First-principles data

DFT (r2SCAN) run on La4N2SSe2 [C2/m, No. 12], (20-1) surface plane, top layer a half-occupied layer of S, then La, from the bulk band edges finished: surface electron affinity χ = 3.6 eV